Calculated properties

We ran r²SCAN+rVV10 on C<sub>5</sub>H<sub>9</sub>BCl<sub>3</sub>CuNO<sub>3</sub> (Cc, no. 9) and found that its distance to the convex hull is 155 meV atom⁻¹, its E<sub>coh</sub> per atom is 4.46 eV/atom and its ρ is 2.05 g cm⁻³. When PtLa<sub>6</sub>Se<sub>3</sub>S<sub>2</sub> (C2/m, no. 12) is calculated with r²SCAN+rVV10 (remark: metallic, and in good metals electrons carry most of the heat), the bulk/shear modulus ratio is 2.15, the longitudinal speed of sound is 4.27 km/s, the shear wave velocity is 2.29 km/s, the average elastic wave velocity v<sub>m</sub> is 2.55 km/s, the Debye temp. is 253 K and the κ<sub>L</sub>,min is 0.54 W/(m K).